Simulation summary

alpha-aluminium oxide in R-3c, Cl–N complex (Cl_O–N_O) by DFT-r2SCAN → lowest energy found relative to the nearest pair (charge 0, 3.79 Å apart) 0.01 eV, lowest energy found relative to the nearest pair (charge 0, 3.96 Å apart) 0.20 eV, lowest energy found relative to the nearest pair (charge 0, 4.34 Å apart) 0.21 eV
hexagonal lanthanum(III) oxide, Sr–Y complex (Sr_La–Y_La) by DFT-r2SCAN → lowest energy found relative to the nearest pair (charge -1, 5.45 Å apart) -0.01 eV, lowest energy found relative to the nearest pair (charge -1, 5.51 Å apart) -0.04 eV
zircon-type ZrSiO4, Al–N complex (Al_Si–N_O) by DFT-r2SCAN → lowest energy found relative to the nearest pair (charge -2, 3.32 Å apart) -0.60 eV, lowest energy found relative to the nearest pair (charge -2, 3.56 Å apart) -0.63 eV, lowest energy found relative to the nearest pair (charge -2, 4.01 Å apart) -0.49 eV, lowest energy found relative to the nearest pair (charge -2, 4.36 Å apart) -0.62 eV
beta-gallia in C2/m, Be–Li complex (Be_Ga–Li_Ga) by DFT-r2SCAN → lowest energy found relative to the nearest pair (charge -3, 4.47 Å apart) -0.16 eV
4H-carborundum in P63mc, Cl–N complex (Cl_C–N_C) by DFT-r2SCAN (remark: Cl_C–N_C(+4) may not be converged) → lowest energy found relative to the nearest pair (charge +4, 4.35 Å apart) -0.33 eV, lowest energy found relative to the nearest pair (charge +4, 4.36 Å apart) -0.36 eV
anatase titania in I41/amd, Al–F complex (Al_Ti–F_O) by DFT-r2SCAN → lowest energy found relative to the nearest pair (charge 0, 3.87 Å apart) 0.18 eV, lowest energy found relative to the nearest pair (charge 0, 4.24 Å apart) 0.19 eV, lowest energy found relative to the nearest pair (charge 0, 4.27 Å apart) 0.19 eV